Simulation summary

Formula	Symmetry	Functional	Remark	Result
W2TeSe3	P3m1	LDA	-	volume of the conventional unit cell 125.1 Å³; number of atoms in the cell 6; volume per atom 20.85 Å³
AgPN2	I-42d	GGA-PBEsol	-	unit cell volume (Z = 4) 173.9 Å³
KLaZr2O6	Pmm2	MACE-MPA-0 (machine-learned potential)	-	volume of the conventional unit cell (Z = 1) 147.5 Å³
InSTe	Cmcm	TM	-	unit-cell volume (Z = 4) 309.0 Å³; volume per atom 25.75 Å³
Ni₂V₃	I4/mmm	GGA-PBEsol	-	volume of the conventional unit cell (Z = 2) 117.5 Å³; volume per atom 11.75 Å³
As₄In₅Sb	R3m	HSE06	-	cell volume V (hexagonal axes) 893.3 Å³; number of formula units Z 3; volume per atom 29.78 Å³
BrHOPb	C2/m	r2SCAN+rVV10	-	unit cell volume (16 atoms) 301.0 Å³
Ba₂NbO₆Tb	I4/m	r²SCAN	-	cell volume V (20 atoms) 304.4 Å³; volume per atom 15.22 Å³
CdCl₄Zn	C2/m	r2SCAN+rVV10	-	unit cell volume (24 atoms) 590.9 Å³; volume per atom 24.62 Å³
SrCaZr2N4	P4mm	GGA-PBEsol	-	cell volume (8 atoms) 129.7 Å³
AgAsInO₅	P1̄	r2SCAN+rVV10	-	cell volume 208.3 Å³; number of atoms in the cell 16
AgCuSn	Amm2	PET-OMat-S (machine-learned potential)	-	unit cell volume (Z = 2) 114.3 Å³; volume per atom 19.05 Å³
SeTe₂Y₃	I4/mmm	r²SCAN	-	conventional cell volume (Z = 2) 332.0 Å³
CaNi₂O₄	C2/m	r2SCAN+U	-	volume of the conventional unit cell (Z = 4) 314.4 Å³
In2GaAlP3Sb	Cm	SG4	-	volume of the conventional unit cell 393.2 Å³; number of formula units Z 2; volume per atom 24.58 Å³
Cu₂GaPt	P4/mmm	r²SCAN	-	conventional cell volume (4 atoms) 52.56 Å³
IrNiGe2	Pmn21	GGA-PBEsol	-	unit cell volume 115.3 Å³; number of atoms in the cell 8
CaPuBr4	C2/m	r2SCAN+rVV10	-	volume of the conventional unit cell (Z = 2) 397.3 Å³; volume per atom 33.11 Å³
Pd₂Sc	Fddd	BEEF-vdW	-	unit-cell volume 414.0 Å³; number of atoms in the cell 24
Ag₂AuY₃	P3̄m1	PET-OMAD-S (machine-learned potential)	-	volume of the unit cell (Z = 1) 136.1 Å³
alpha-Na₂O₄U	-	HSE06	-	unit cell volume 195.4 Å³; number of formula units Z 2
CdNiO₂	R3̄m	GGA-PBE	-	unit-cell volume (hexagonal axes) 135.5 Å³; number of formula units Z 3
thiospinel CuRh₂S₄	-	GGA-PBE	doubtful	cell volume V (Z = 8) 969.6 Å³; volume per atom 17.31 Å³
Ca4AuSn8	Pmm2	r²SCAN	-	unit cell volume 359.3 Å³; number of atoms in the cell 13; volume per atom 27.64 Å³
CuMnO₆Pt	P3̄1c	r²SCAN	-	unit cell volume (Z = 2) 179.3 Å³
PbCr2O4	Ama2	PBE+U	-	unit cell volume 468.2 Å³; number of formula units Z 4
Ge3C	C2/m	PET-OMat-S (machine-learned potential)	-	conventional cell volume (16 atoms) 277.3 Å³
Mo₂N₃W	C2/m	GGA-PBE	-	volume of the unit cell 243.2 Å³; number of atoms in the cell 24
Fe₅O₈Zn	F4̄3m	GGA-PBEsol	-	unit-cell volume 578.4 Å³; number of atoms in the cell 56
HfZrN2	I41/amd	GGA-PBEsol	-	unit-cell volume 185.3 Å³; number of formula units Z 4
Cl₅CsHgPb	C2/c	r2SCAN+rVV10	-	unit cell volume (Z = 4) 1094 Å³
AuInSn	Ima2	vdW-DF-C09	-	volume of the unit cell (12 atoms) 275.3 Å³; volume per atom 22.94 Å³